DFT results

We ran PBEsol on CsPbBr₃ [Cmcm, no. 63] and found that its volume of the conventional unit cell is 744.4 Å³, its number of formula units Z is 4 and its volume per atom is 37.22 Å³. We ran SevenNet-l3i5 (machine-learned potential) on In₅NP₃As [Imm2, no. 44] and found that its volume of the conventional unit cell (20 atoms) is 487.7 Å³. When CsRbNaTlF₆ [F4̄3m, no. 216] is calculated with r2SCAN, the unit-cell volume is 704.4 Å³, the number of formula units Z is 4 and the volume per atom is 17.61 Å³. We ran r2SCAN+rVV10 on Be [P6₃/mmc, no. 194] and found that its unit-cell volume is 31.56 Å³, its number of atoms in the cell is 4 and its volume per atom is 7.890 Å³. We ran HSE06+D3 on orthorhombic GeS [Pnma] (remark: D3 may have made this false) and found that its unit cell volume is 169.8 Å³ and its number of atoms in the cell is 8. We ran r2SCAN on GdMnOsH₆ [F4̄3m, no. 216] and found that its unit-cell volume (Z = 4) is 333.0 Å³. We ran MACE-MPA-0 (machine-learned potential) on columbite TiO₂ and found that its volume of the unit cell (12 atoms) is 126.9 Å³. We ran optB86b-vdW on cubic NiCr₂O₄ and found that its unit cell volume (56 atoms) is 562.8 Å³.